{"compound": "Ta5Mo3", "space_group": "P4/mmm", "method": "r²SCAN", "energy above hull [meV/atom]": 0.0, "cohesive energy [eV/atom]": 7.25, "states at Fermi level [per eV per atom]": 0.88, "unenhanced Sommerfeld coefficient [mJ/(mol K²)]": 16.64, "density [g/cm³]": 14.59, "formation energy with spin-orbit coupling [eV/atom]": -0.178}
{"compound": "Eu3Mg5Ge5", "space_group": "Pnma", "method": "r²SCAN", "energy above hull [meV/atom]": 0.0, "cohesive energy [eV/atom]": 3.24, "states at Fermi level [per eV per atom]": 0.17, "unenhanced Sommerfeld coefficient [mJ/(mol K²)]": 5.3, "density [g/cm³]": 5.26}
{"compound": "UVSe3", "space_group": "Pnma", "method": "r²SCAN", "isochoric heat capacity (50 K) [J/(mol K)]": 45.0, "isochoric heat capacity (100 K) [J/(mol K)]": 88.0, "isochoric heat capacity (200 K) [J/(mol K)]": 113.0, "isochoric heat capacity (298 K) [J/(mol K)]": 119.5, "isochoric heat capacity (600 K) [J/(mol K)]": 123.5, "isochoric heat capacity (1000 K) [J/(mol K)]": 124.0}
{"compound": "Ti₂NbGa₃", "space_group": "#65", "method": "r²SCAN", "energy above hull [meV/atom]": 26, "cohesive energy [eV/atom]": 4.53, "states at Fermi level [per eV per atom]": 0.50, "unenhanced Sommerfeld coefficient [mJ/(mol K²)]": 7.14, "density [g/cm³]": 7.02}